Simulation summary

tetragonal Rb2AgHoF6 in P4/mmm, no. 123 by HSE06 hybrid DFT (remark: another spin order may be lower) -> total spin moment 4.0 μB per formula unit
La2In3Sn3 in Pmmm by r2SCAN meta-GGA -> net magnetic moment 0.00 μB per formula unit
orthorhombic Tl3VO4 in Imm2, no. 44 by r2SCAN meta-GGA -> net magnetic moment 0.00 μB/formula unit
schafarzikite (FeSb2O4) by BEEF-vdW (remark: in its own antiferromagnetic order) -> net magnetic moment 0.00 μB/formula unit
cubic SrVO3 by DFT (PBEsol) (remark: doubtful: the k-mesh, or the interpolation on it, may be too coarse) -> total spin moment 0.33 μB per formula unit
HfNiSn in P-62c by DFT (PBE) -> magnetic moment per formula unit 0.00 μB
triclinic Hg2B5O9Cl·H2O in P1, no. 1 by DFT (PBEsol) -> total spin moment 0.00 μB per formula unit
hexagonal Pt2B in P6_3/mmc, no. 194 by r²SCAN+rVV10 -> total spin moment 0.00 μB per formula unit